DFT results

Q: What does r²SCAN give for ordered PbSnS1.5Te0.5 in Pmm2, no. 25?
A: The cell volume V (8 atoms) is 224.7 Å³.

Q: What does PBE+D3 give for sinoite (disilicon dinitride oxide)?
A: The unit cell volume is 238.0 Å³, the number of atoms in the cell is 20 and the volume per atom is 11.90 Å³.

Task: estimate the r²SCAN result for Mg3ZnGe2O8 in Cm.
Answer: unit cell volume (28 atoms) 264.3 Å³ and volume per atom 9.440 Å³

Task: estimate the vdW-DF3-opt1 result for Au2Cs3I in Immm, no. 71.
Answer: volume of the unit cell (12 atoms) 575.3 Å³

Q: What does r²SCAN give for ScInCu2O4 in P-3m1, no. 164?
A: The volume of the conventional unit cell (8 atoms) is 105.5 Å³.

Task: estimate the PBEsol result for zirconium monogermanide in Pnma, no. 62.
Answer: unit cell volume 146.5 Å³ and number of formula units Z 4

Task: estimate the r²SCAN+rVV10 result for AlSb in Cm.
Answer: volume of the unit cell 487.4 Å³, number of atoms in the cell 16 and volume per atom 30.46 Å³

Q: What does r²SCAN give for Pb2Sc6S in P-3m1, no. 164?
A: The unit-cell volume (9 atoms) is 203.3 Å³ and the volume per atom is 22.58 Å³.

Q: What does r²SCAN give for AlBe2Zn12Mg4CuTe20 in I-4, no. 82?
A: The unit cell volume (Z = 2) is 2306 Å³ and the volume per atom is 28.83 Å³.

Task: estimate the MACE-MPA-0 (machine-learned potential) result for Ni4Ga3Ge in R3.
Answer: unit cell volume (hexagonal axes) 305.1 Å³, number of atoms in the cell 24 and volume per atom 12.71 Å³

Task: estimate the PBEsol result for BiPbRb in P63mc, no. 186.
Answer: unit cell volume (6 atoms) 248.3 Å³

Task: estimate the r²SCAN result for Ti3TaSi4 in Pmmm, no. 47.
Answer: unit cell volume 118.5 Å³, number of formula units Z 1 and volume per atom 14.82 Å³

Task: estimate the PBEsol result for Cu3La in P63/mmc, no. 194.
Answer: volume of the unit cell 144.7 Å³ and number of formula units Z 2

Q: What does PBEsol give for Co2Nb in Fd-3m, no. 227?
A: The cell volume is 293.5 Å³ and the number of formula units Z is 8.

Q: What does PET-OMat-S (machine-learned potential) give for In2PtPd in Immm, no. 71?
A: The cell volume V (Z = 2) is 145.4 Å³.

Q: What does PET-MAD-S 1.6 (machine-learned potential) give for Ge2SiC in Pmm2 (remark: doubtful: it relaxed to a cell whose proportions differ from the given one's by over 8%)?
A: The volume of the conventional unit cell is 63.63 Å³, the number of formula units Z is 1 and the volume per atom is 15.91 Å³.

Task: estimate the r²SCAN result for FeMnLiSiN4 in I-4, no. 82.
Answer: unit cell volume (16 atoms) 164.6 Å³

Task: estimate the PET-OMat-S (machine-learned potential) result for Al2MgB6 in P6/mmm, no. 191.
Answer: cell volume V 78.99 Å³ and number of atoms in the cell 9

Q: What does rVV10 give for Ge2SSe3 in P-3m1?
A: The unit cell volume is 275.1 Å³ and the number of formula units Z is 2.

Q: What does LDA give for BiMgK in P4/nmm, no. 129?
A: The conventional cell volume (Z = 2) is 188.9 Å³.

Task: estimate the HSE06 result for Ir6CoFe2 in P-31m, no. 162.
Answer: unit cell volume (Z = 1) 122.3 Å³

Task: estimate the r²SCAN result for PbTa2ZrC2 in P-3m1, no. 164.
Answer: volume of the unit cell 193.8 Å³, number of formula units Z 2 and volume per atom 16.15 Å³

Q: What does Stillinger-Weber (force field) give for Zn2HgCdTe4 in P-42m, no. 111?
A: The volume of the unit cell is 247.9 Å³ and the number of formula units Z is 1.

Q: What does r²SCAN give for Mg13Se7S6 in P63, no. 173?
A: The volume of the unit cell is 1277 Å³ and the number of atoms in the cell is 52.